DFT results

compound & symmetry & theory & remark & result \\
\hline
TlGaTe2 & I4/mcm & r2SCAN+rVV10 & - & unit cell volume (16 atoms) 492.2 Å³ \\
K6SrBr8 & Fm-3m & r2SCAN+rVV10 & - & unit cell volume 2234 Å³; number of atoms in the cell 60 \\
orthorhombic Ti$_{5}$Pt & No. 65 & r2SCAN & - & conventional cell volume (12 atoms) 196.8 Å³; volume per atom 16.40 Å³ \\
hexagonal MgRuAs & No. 189 & PET-MAD-S 1.6 (machine-learned potential) & - & cell volume (Z = 3) 140.3 Å³ \\
orthorhombic Ag$_{2}$ScAsSe$_{4}$ & No. 74 & r2SCAN & - & cell volume V (Z = 4) 694.1 Å³; volume per atom 21.69 Å³ \\
hexagonal aluminum nitride (AlN) & No. 187 & PBEsol & - & volume of the unit cell 17.71 Å³; number of atoms in the cell 2 \\
Ta2V3Re & R-3m & PET-OMat-S (machine-learned potential) & - & unit cell volume (hexagonal axes, 18 atoms) 278.3 Å³; volume per atom 15.46 Å³ \\
Sr2AsCl & P21/c & r2SCAN & - & cell volume V 487.4 Å³; number of atoms in the cell 16 \\
trigonal Ba$_{2}$SrScTi$_{2}$O$_{9}$ & No. 164 & HSE06 & - & volume of the conventional unit cell 194.6 Å³; number of formula units Z 1 \\
W2S3Se & Cm & PET-OMAD-S+D3(BJ) (machine-learned potential) & - & cell volume 410.2 Å³; number of atoms in the cell 24 \\
AsS2 & P63/mmc & r2SCAN+D3(BJ) & doubtful: it relaxed to a cell whose proportions differ from the given one's by over 8% & unit-cell volume 115.2 Å³; number of atoms in the cell 6 \\
CoMnO3(OH) & Pm & r2SCAN+U & - & conventional cell volume 55.72 Å³; number of atoms in the cell 7; volume per atom 7.960 Å³ \\
Ba4CuO4 & Cmc21 & r2SCAN & - & volume of the unit cell (Z = 16) 2935 Å³ \\
CsCl-type ScCu & - & PBEsol & - & cell volume (2 atoms) 33.04 Å³; volume per atom 16.52 Å³ \\
Zn4S2SeTe & I-42m & LDA & - & volume of the unit cell 337.8 Å³; number of atoms in the cell 16 \\
BiIrS & P213 & PBE & - & unit-cell volume 240.5 Å³; number of atoms in the cell 12 \\